Crystal  Space group  Functional  Hull distance [meV atom⁻¹]  Cohesive energy of the solid [eV/atom]  Mass density [g/cc]  Formation energy with SOC [eV/atom]
Li8Ta2O9  P-1  r²SCAN  0.0  5.46  5.18  -2.615
Rb3KTl2Br6  C2/m  r²SCAN+rVV10  16  3.04  4.33  -1.594